DFT results

| Crystal | Symmetry | Method | Result |
|---|---|---|---|
| orthorhombic CsPrZnTe3 | Cmcm | r2SCAN+rVV10 | Cs a-axis RMS displacement at 298 K 0.144 Å; √⟨u_b²⟩ of Cs at 298 K 0.146 Å; r.m.s. amplitude of thermal vibration of Cs along the c-axis at T = 298 K 0.206 Å; Pr a-axis RMS displacement at 298 K 0.104 Å; √⟨u_b²⟩ of Pr at 298 K 0.148 Å; r.m.s. amplitude of thermal vibration of Pr along the c-axis at T = 298 K 0.113 Å |
| monoclinic CsLi2(OH)3 | P2_1/m | r2SCAN meta-GGA | O a-axis RMS displacement at 298 K 0.141 Å; √⟨u_b²⟩ of O at 298 K 0.120 Å; r.m.s. amplitude of thermal vibration of O along the c-axis at T = 298 K 0.148 Å; H a-axis RMS displacement at 298 K 0.175 Å; √⟨u_b²⟩ of H at 298 K 0.199 Å; r.m.s. amplitude of thermal vibration of H along the c-axis at T = 298 K 0.181 Å |
| monoclinic K2Co3V2O8(OH)2 | C2/m | r2SCAN+U | H a-axis RMS displacement at 298 K 0.118 Å; √⟨u_b²⟩ of H at 298 K 0.169 Å; r.m.s. amplitude of thermal vibration of H along the c-axis at T = 298 K 0.157 Å |
| monoclinic Ba2GaAsO | P2_1/m | r2SCAN+rVV10 | Ba a-axis RMS displacement at 298 K 0.130 Å; √⟨u_b²⟩ of Ba at 298 K 0.100 Å; r.m.s. amplitude of thermal vibration of Ba along the c-axis at T = 298 K 0.117 Å; Ga a-axis RMS displacement at 298 K 0.106 Å; √⟨u_b²⟩ of Ga at 298 K 0.122 Å; r.m.s. amplitude of thermal vibration of Ga along the c-axis at T = 298 K 0.105 Å |
| Co2(OH)3Br | C2/m | r2SCAN+U | Co a-axis RMS displacement at 298 K 0.095 Å; √⟨u_b²⟩ of Co at 298 K 0.096 Å; r.m.s. amplitude of thermal vibration of Co along the c-axis at T = 298 K 0.096 Å; O a-axis RMS displacement at 298 K 0.104 Å; √⟨u_b²⟩ of O at 298 K 0.098 Å; r.m.s. amplitude of thermal vibration of O along the c-axis at T = 298 K 0.102 Å |
| tetragonal Al4C2SeS | I-4 | r2SCAN meta-GGA | r.m.s. amplitude of thermal vibration of Al along the c-axis at T = 298 K 0.074 Å; root-mean-square displacement of aluminum perpendicular to the c axis at 298 K 0.073 Å; r.m.s. amplitude of thermal vibration of C along the c-axis at T = 298 K 0.070 Å; root-mean-square displacement of carbon perpendicular to the c axis at 298 K 0.071 Å; r.m.s. amplitude of thermal vibration of Se along the c-axis at T = 298 K 0.074 Å; root-mean-square displacement of selenium perpendicular to the c axis at 298 K 0.068 Å |
| LaIr2Si2 | I4/mmm | r2SCAN meta-GGA | r.m.s. amplitude of thermal vibration of La along the c-axis at T = 298 K 0.065 Å; root-mean-square displacement of lanthanum perpendicular to the c axis at 298 K 0.067 Å; r.m.s. amplitude of thermal vibration of Ir along the c-axis at T = 298 K 0.066 Å; root-mean-square displacement of iridium perpendicular to the c axis at 298 K 0.051 Å; r.m.s. amplitude of thermal vibration of Si along the c-axis at T = 298 K 0.073 Å; root-mean-square displacement of silicon perpendicular to the c axis at 298 K 0.063 Å |
| monoclinic BiInGa2S6 | C2/c | r2SCAN meta-GGA | Ga a-axis RMS displacement at 298 K 0.098 Å; √⟨u_b²⟩ of Ga at 298 K 0.106 Å; r.m.s. amplitude of thermal vibration of Ga along the c-axis at T = 298 K 0.097 Å; S a-axis RMS displacement at 298 K 0.127 Å; √⟨u_b²⟩ of S at 298 K 0.116 Å; r.m.s. amplitude of thermal vibration of S along the c-axis at T = 298 K 0.105 Å |
| triclinic Mg7NiSi4O16 | P-1 | r2SCAN+U | Si a-axis RMS displacement at 298 K 0.052 Å; √⟨u_b²⟩ of Si at 298 K 0.061 Å; r.m.s. amplitude of thermal vibration of Si along the c-axis at T = 298 K 0.062 Å; O a-axis RMS displacement at 298 K 0.066 Å; √⟨u_b²⟩ of O at 298 K 0.072 Å; r.m.s. amplitude of thermal vibration of O along the c-axis at T = 298 K 0.074 Å |
| CuAuGa2O4 | P-6m2 | r2SCAN meta-GGA | r.m.s. amplitude of thermal vibration of Cu along the c-axis at T = 298 K 0.059 Å; root-mean-square displacement of copper perpendicular to the c axis at 298 K 0.114 Å; r.m.s. amplitude of thermal vibration of Au along the c-axis at T = 298 K 0.061 Å; root-mean-square displacement of gold perpendicular to the c axis at 298 K 0.078 Å; r.m.s. amplitude of thermal vibration of Ga along the c-axis at T = 298 K 0.072 Å; root-mean-square displacement of gallium perpendicular to the c axis at 298 K 0.060 Å |
| lithiophilite (LiMnPO4) | - | r2SCAN+U | P a-axis RMS displacement at 298 K 0.072 Å; √⟨u_b²⟩ of P at 298 K 0.073 Å; r.m.s. amplitude of thermal vibration of P along the c-axis at T = 298 K 0.066 Å; O a-axis RMS displacement at 298 K 0.094 Å; √⟨u_b²⟩ of O at 298 K 0.094 Å; r.m.s. amplitude of thermal vibration of O along the c-axis at T = 298 K 0.085 Å |
| laurionite-type Pb(OH)Br | - | r2SCAN meta-GGA | H a-axis RMS displacement at 298 K 0.215 Å; √⟨u_b²⟩ of H at 298 K 0.264 Å; r.m.s. amplitude of thermal vibration of H along the c-axis at T = 298 K 0.181 Å; Br a-axis RMS displacement at 298 K 0.143 Å; √⟨u_b²⟩ of Br at 298 K 0.149 Å; r.m.s. amplitude of thermal vibration of Br along the c-axis at T = 298 K 0.151 Å |